DFT results

Formula  Space group  Case  Functional  Electron work function [eV]
HfVSi(001) surface  P4/nmm  -  r²SCAN  2.9
Ba2IrPtIn4  Amm2  (100) surface, ending in In over BaPt  r²SCAN  3.8
Sc5S7  C2/m  (001) surface, ending in S over Sc  r²SCAN  3.7
Cu<sub>3</sub>Al(10-10) surface  P6<sub>3</sub>/mmc  8.9 Å thick film  r²SCAN+D3(BJ)-ATM  4.6
LiThSb<sub>2</sub>(103) surface  I4/mmm  -  r²SCAN+rVV10  3.4
LuPt<sub>2</sub>Si<sub>2</sub>(001) surface  P4/nmm  Si termination above 2 Pt  r²SCAN  4.5
Sc<sub>4</sub>PdAg<sub>3</sub>(001) surface  P4/mmm  Sc termination above Pd  r²SCAN  3.3
Ti3P-type Ta<sub>3</sub>Si(001) surface  -  Ta termination above Ta and TaSi  r²SCAN  3.6
tetragonal dysprosium palladium silicide DyPd2Si2 (001) surface  I4/mmm  terminated by half a plane of Dy, with Si beneath  r²SCAN  2.9
BaZnGa<sub>2</sub>Si(001) surface  Imm2  Ga termination above ZnGa  r²SCAN  4.2
Sc<sub>2</sub>MgGa<sub>2</sub>(110) surface  P4/mbm  2 Mg termination above Sc  r²SCAN  3.6
ScTi<sub>4</sub>N<sub>5</sub>(010) surface  Immm  -  r²SCAN  2.6
kappa-phase Zr<sub>9</sub>Mo<sub>4</sub>O<sub>3</sub>(0001) surface  -  3 Zr termination above Zr<sub>3</sub>Mo<sub>3</sub>  r²SCAN  3.3
CrMnSe4  -  neutral Se vacancy (next to 2 Cr and 1 Mn) in a sheet, 36-atom cell  r²SCAN  5.7
C15 HfFe<sub>2</sub>(110) surface  Fd-3m  a half-occupied layer of Fe termination above HfFe  r²SCAN  3.9
PaMnCoSi<sub>2</sub>(102) surface  P4/nmm  -  r²SCAN  4.0